{"formula": "ZnAl₂Te₄(100) deposited on CaHBr(001)", "xc": "r²SCAN+rVV10", "work of interfacial separation [J/m²]": 0.10, "shortest film–substrate distance [Å]": 3.71, "interfacial dipole [eV]": -0.02}